Task: estimate the HSE06+D3 result for C₁₂H₁₂Br₂Cl₂CuN₂ [P-1].
Answer: conventional cell volume 381.9 Å³ and number of atoms in the cell 31

Task: estimate the SevenNet-0+D3(BJ) (machine-learned potential) result for PbAl₂ZrO₆ [R32].
Answer: unit cell volume (hexagonal axes) 314.1 Å³ and number of formula units Z 3